{"compound": "monoclinic rubidium sodium neptunium oxide (Rb2NaNpO4)", "space_group": "P2/m", "method": "HSE06", "calculated least direct gap [eV]": 3.47}
{"compound": "triclinic bismuth magnesium titanium oxide (Bi2MgTiO6)", "space_group": "P1", "method": "r2SCAN", "largest Pockels coefficient [pm/V]": 22.1, "largest n3r [pm/V]": 257, "largest n3r over the permittivity along the field [pm/V]": 8.46}
{"compound": "bilayer with GeS on top of MoTe2", "method": "r2SCAN+rVV10", "binding energy [meV/Å²]": 19.5, "spacing [Å]": 3.48, "interface dipole [eV]": 0.0891}
{"compound": "monoclinic ordered BeSiAs0.5P1.5", "space_group": "C2", "system": "O_As defect", "method": "r2SCAN with HSE06 band edges", "zero phonon line (hole capture at charge 0) [eV]": 1.34, "relaxation energy (hole capture at charge 0) [eV]": 1.06, "mean phonon energy (hole capture at charge 0) [meV]": 24, "lower bound on the Huang Rhys factor (hole capture at charge 0)": 44.0, "classical barrier to nonradiative capture (hole capture at charge 0) [eV]": 0.02}